Computed values

* hafnium diphosphide (P21/m): r²SCAN+rVV10 net magnetic moment 0.00 μB per atom
* Sc2MoN (P21/m): r²SCAN volume 15.4 Å³ per atom
* PbLa4Se3 (I4/mmm): HSE06 computed band gap with spin-orbit coupling 0.00 eV
* BaMg2Sb2 (Pnma): r²SCAN+rVV10 formation energy -0.92 eV per atom
* Ba2LaBiO6 (C2/m), Sn on Bi's site, in the growth that favours it most: r²SCAN with HSE06 band edges formation energy with Fermi level in mid gap 0.70 eV
* RuIrO4 (Cmmm): r²SCAN bulk over shear modulus 2.66, longitudinal sound speed 6.73 km/s, transverse sound speed 3.37 km/s, mean sound speed 3.78 km/s, Debye temperature 514 K, minimum lattice thermal conductivity 1.6 W/(m K)
* Pt2Te3(0001) (R-3m) on Bi4Si3O12(110) (I-43d): r²SCAN+rVV10 with HSE06 band edges (remark: this method failed a lab check: a barrier's change between two metals on one substrate) hole barrier 3.08 eV
* AuGeS (Pmn21): r²SCAN bulk modulus 88 GPa
* Sc3Ru3Ge2P (P-62m): r²SCAN permittivity at 633 nm (ε1) 9.7, permittivity at 633 nm (ε2) 19
* Na3NbSe4 (P-43m): r²SCAN+rVV10 mean Bader charge (Na) 0.86 e, mean Bader charge (Nb) 1.69 e, mean Bader charge (Se) -1.07 e
* amorphous In90Sn10 oxide: r²SCAN+rVV10 (remark: a learned potential made the glass) harmonic heat capacity (500 K) 0.414 J/(g K), harmonic heat capacity (600 K) 0.426 J/(g K)
* PtHgF6 (R-3), +1.6% [0001] uniaxial strain: HSE06 computed smallest direct gap 3.670 eV, energy relative to the unstrained cell 0.509 meV/atom, uniaxial stress, positive in tension 0.420 GPa
* Ba3NiRu2O9 (P63/mmc), 600 K: r²SCAN+U lattice thermal conductivity (a) 2.0 W/(m K), lattice thermal conductivity (b) 2.0 W/(m K), lattice thermal conductivity (c) 2.0 W/(m K)
* CaNi2As2 (I4/mmm): r²SCAN electron phonon coupling lambda 0.53, three lowest branches share of lambda 62 %, superconducting temperature 0.82 K, superconducting temperature anisotropic 1.1 K, superconducting temperature by McMillan's formula 1.0 K, superconducting temperature by Allen and Dynes formula 1.0 K
* MgBeSi2P4 (I-4): a model fitted to full electron-phonon transport (PBEsol, on bands fitted to HSE06's) best power factor with electrons, as a mean over directions, by a model fitted to full matrix elements 18 μW/(cm K²)
* Y2Mg3Ni2 (C2/m): r²SCAN field gradient Vzz (Y) 2.34 ×10²¹ V/m², field gradient's asymmetry (Y) 0.89, field gradient Vzz (Ni) -3.91 ×10²¹ V/m², field gradient's asymmetry (Ni) 0.40, quadrupole coupling size (Ni) 15.3 MHz, highest NQR line (Ni) 7.85 MHz